ZnAlAsS in R3m, holes | r2SCAN + spin-orbit coupling | highest power factor over relaxation time (300 K) 7.0 ×10¹⁰ W/(m K² s) | highest power factor over relaxation time (600 K) 22 ×10¹⁰ W/(m K² s) | highest power factor over relaxation time (900 K) 40 ×10¹⁰ W/(m K² s)
B4 Co5 Sc2 in Fmmm | DFT (r2SCAN) | width of hyperbolic range 0.00 eV | mean interband ε2 from 800 to 2500 nm 39
defect chalcopyrite ZnGa2Se4 | DFT (r2SCAN) | vibrational free energy (50 K) 29 meV/atom | vibrational free energy (100 K) 24 meV/atom | vibrational free energy (200 K) 4 meV/atom | vibrational free energy (298 K) -28 meV/atom | vibrational free energy (600 K) -169 meV/atom | vibrational free energy (1000 K) -414 meV/atom
Ti5ZnAl3 in P63/mcm | DFT (r2SCAN) | shear modulus 84.6 GPa | Young's modulus 204 GPa | Poisson ratio 0.21 | density 4.40 g/cm³ | hydrostatic bulk modulus 117 GPa | universal anisotropy index 0.16
Sr2AsCl in R-3m, +3% biaxial strain in the (0001) plane, other dimensions held | hybrid DFT (HSE06) | calculated smallest direct gap 2.018 eV
Au1 Zn3 Zr2 in Fmmm | DFT (r2SCAN) | electrons per atom (filled shells, Zr 4d) 3.5 | band centre from the Fermi level (filled shells, Zr 4d) -2.03 eV | electrons per atom (filled shells, Au 5d) 9.6 | band centre from the Fermi level (filled shells, Au 5d) -5.24 eV | electrons per atom (filled shells, Zn 3d) 9.9 | band centre from the Fermi level (filled shells, Zn 3d) -7.37 eV
ordered In0.75Ga0.25Te0.25Se0.25S0.5 in Cm | r2SCAN+D3(BJ) | formation energy -0.64 eV per atom
Sr2MgTeO6 in C2/m, (20-1) surface, ending in half a plane of Mg over SrO2, from the bulk band edges | hybrid DFT (HSE06) | surface electron affinity 0.79 eV